DFT results

- BeSiSe3 (space group Cc): r²SCAN+rVV10 total magnetic moment 0.00 μB/formula unit
- AgSe₃S₆ (space group C2): DFT-PBE total magnetic moment 0.00 μB/formula unit
- Bi2AlO2F5 (space group C2/m): DFT-r2SCAN total magnetic moment 0.00 μB/formula unit
- VSnS₃Se (space group P3m1): DFT (LDA) (remark: another spin order may be lower) total magnetic moment 0.95 μB/formula unit
- CoNi₃ (space group I4/mmm): r²SCAN+rVV10 total magnetic moment 4.11 μB/formula unit
- FeCoB (space group Ima2): DFT-r2SCAN total magnetic moment 3.7 μB/formula unit
- Lu₃TiV₇PO₂₄ (space group P1): DFT-HSE06 total magnetic moment 0.00 μB/formula unit
- GdGaO₃ (gadolinium orthogallate) (space group R3c): PBE+U (remark: another spin order may be lower) total magnetic moment 7.0 μB/formula unit
- NaMgP (space group P4/nmm): DFT-PBE total magnetic moment 0.00 μB/formula unit
- Nb31C32 (space group Pm-3m): DFT-PBEsol total magnetic moment 0.00 μB/formula unit
- TbHg3 (space group P63/mmc): DFT-PBE (remark: 4f moments left out) total magnetic moment 0.00 μB/formula unit
- PuH₃ (plutonium trihydride) (space group P6₃/mmc): DFT-PBEsol (remark: other calculations of this phase find no net moment) total magnetic moment 4.96 μB/formula unit